DFT-r2SCAN predicts that MgAl2S4 (magnesium thioaluminate) in Fd-3m, #227 (species: H2O) has a negative of the reaction energy for H2O uptake of 1.38 eV per molecule and a first-step H2O uptake by mass of 26.2 %.